Computed values

1. chalcopyrite BeSiN2, at 2.5 GPa: HSE06 calculated energy band gap 4.9 eV
2. BaSrO2 (R-3m), Ba vacancy: r²SCAN with HSE06 band edges ZPL of the conduction-band-to-defect transition (initial charge state -1) 3.03 eV, lattice reorganization energy λ (e⁻ capture, initial q = -1) 0.82 eV, mean energy of the phonons coupled to electron capture by a center of charge -1 35 meV, lower limit on the Huang–Rhys factor for electron capture by a center of charge -1 23.4, classical electron capture barrier ΔEb (initial charge -1) 1.50 eV, emission peak energy for radiative electron capture in charge state -1 2.21 eV
3. KCo2N2 (I4/mcm): r²SCAN lowest zone-centre optical mode frequency 74 cm-1, frequency of the highest optical mode at q = 0 neglecting LO–TO splitting 958 cm-1
4. TbFe4Al9Si6 (P4_2/nmc, No. 137): r²SCAN absorptance averaged over the solar spectrum in the opaque limit 46 %, visible transmittance T_vis at a film thickness of 10 nm 14 %, spectral width of the indefinite-permittivity range 0.00 eV, average interband dielectric loss factor ε″ over the 800–2500 nm band 25